DFT results

| formula | space group | functional | result | measured |
|---|---|---|---|---|
| tetragonal PtAl₄ | I4/mmm | DFT (PBEsol) | entropy at 298.15 K 147.70 J/(mol K) | - |
| Pt3Ge2 | Cmcm | PET-MAD, by thermodynamic integration | melting temperature from a universal interatomic potential 1028 K; ΔH_fus (uMLIP) 69.0 kJ/mol; volume change on fusion calculated with a universal interatomic potential 4.2 % | Pt3Ge2 (phase not stated): melting point 820 °C (incongruent, peritectic) |
| rhombohedral In₂AsTe | R-3m | a learned potential, harmonic, on a structure that the potential relaxed and DFT didn't | upper-to-lower edge frequency ratio of the lowest phonon band gap (machine-learning potential, 1 if no gap) 1; zero-point energy from a machine-learned potential 18.7 meV/atom; vibrational entropy at 298 K from a machine-learning potential 180.0 J/(mol K) | - |
| rhombohedral Sc₄Ni₂PdZn | R-3m | DFT (r2SCAN) | distance to the convex hull 26 meV/atom; cohesive energy of the solid 4.41 eV atom⁻¹; density of states at the Fermi energy 0.74 per eV per atom; bare electronic specific heat coefficient γ 13.84 mJ/(mol K²); ρ_calc 5.77 g/cc | - |